Simulation summary

When orthorhombic Ca2Fe2TaN5 (space group Cmc21) is calculated with r²SCAN, the signed distance to the hull of all other phases (positive above) is 42 meV per atom.
When Pd5C3Bi (space group C2) is calculated with r²SCAN, the signed distance to the hull of all other phases (positive above) is 28 meV per atom and the density of states at the Fermi level is 0.39 per eV per atom.
We ran r²SCAN on Y2Tc3Ru (space group P63/mmc) and found that its signed distance to the hull of all other phases (positive above) is -33 meV per atom and its density of states at the Fermi level is 1.03 per eV per atom.
When rhombohedral CuScO (space group R3) is calculated with r²SCAN, the signed distance to the hull of all other phases (positive above) is 101 meV per atom.
When tetragonal Sc2BrF5 (space group P4/mmm) is calculated with r²SCAN, the signed distance to the hull of all other phases (positive above) is 23 meV per atom.
We ran r2SCAN+rVV10 on MgAlBiTe (space group R3m) (remark: with spin-orbit coupling) and found that its signed distance to the hull of all other phases (positive above) is 73 meV per atom.
We ran r²SCAN on cubic PtSbSe (space group P213) (remark: with spin-orbit coupling) and found that its signed distance to the hull of all other phases (positive above) is 35 meV per atom.
When orthorhombic KNaB2Te2O10 (space group Pna21) is calculated with r²SCAN, the signed distance to the hull of all other phases (positive above) is 5 meV per atom and the atomisation energy per atom is 4.72 eV/atom.
When La5CuPb3 (space group P63/mcm) is calculated with r²SCAN (remark: with spin-orbit coupling), the signed distance to the hull of all other phases (positive above) is 43 meV per atom.
When trigonal SrPb5Be24Hf6O42 (space group P31m) is calculated with r²SCAN (remark: with spin-orbit coupling), the signed distance to the hull of all other phases (positive above) is 33 meV per atom.
We ran r²SCAN on Sr3Pb2Ti6SnO18 (space group P3m1) (remark: with spin-orbit coupling) and found that its signed distance to the hull of all other phases (positive above) is 47 meV per atom.
When triclinic Cu3SF (space group P1) is calculated with r2SCAN+rVV10, the signed distance to the hull of all other phases (positive above) is 58 meV per atom and the density of states at the Fermi level is 0.09 per eV per atom.
We ran r²SCAN on tetragonal LiMnAl2 (space group P4/mmm) and found that its signed distance to the hull of all other phases (positive above) is 51 meV per atom and its density of states at the Fermi level is 0.38 per eV per atom.
We ran HSE on NaBiHf2O6 (space group Imm2) (remark: with spin-orbit coupling) and found that its signed distance to the hull of all other phases (positive above) is 46 meV per atom.
We ran r²SCAN on orthorhombic PaTcGe (space group Pnma) and found that its signed distance to the hull of all other phases (positive above) is 34 meV per atom and its density of states at the Fermi level is 0.70 per eV per atom.
When orthorhombic NbRuWTe6 (space group Pmn21) is calculated with r2SCAN+rVV10, the signed distance to the hull of all other phases (positive above) is 72 meV per atom, the atomisation energy per atom is 4.38 eV/atom and the density of states at the Fermi level is 0.27 per eV per atom.